Simulation summary

tetragonal SrCaMg (#129) by r²SCAN → E_hull 82 meV per atom, cohesive energy per atom 1.85 eV atom⁻¹, DOS(EF) 1.02 per eV per atom, unrenormalised electronic heat capacity coefficient 7.20 mJ/(mol K²), mass density 2.03 g/cm^3
cubic Sr4Ru6O18F (#197) by r²SCAN → E_hull 4 meV per atom, cohesive energy per atom 5.21 eV atom⁻¹, DOS(EF) 0.26 per eV per atom, unrenormalised electronic heat capacity coefficient 18.0 mJ/(mol K²), mass density 5.53 g/cm^3
monoclinic Ca4Mg (#12) by r²SCAN → E_hull 24 meV per atom, cohesive energy per atom 2.02 eV atom⁻¹, DOS(EF) 1.02 per eV per atom, unrenormalised electronic heat capacity coefficient 12.00 mJ/(mol K²), mass density 1.58 g/cm^3
YScCu10 (Pmmm) by r²SCAN → E_hull 16 meV per atom, cohesive energy per atom 4.09 eV atom⁻¹, DOS(EF) 0.49 per eV per atom, unrenormalised electronic heat capacity coefficient 13.9 mJ/(mol K²), mass density 7.55 g/cm^3